Calculated properties

Compound	Symmetry	Method	Remark	Formation energy [eV per atom]
CaSr3S4	No. 123	WC	doubtful: it includes the strain energy of another functional's geometry	-2.33
Sr2Pt3AuGa4	No. 115	DFT (LDA)	doubtful: it includes the strain energy of another functional's geometry	-0.79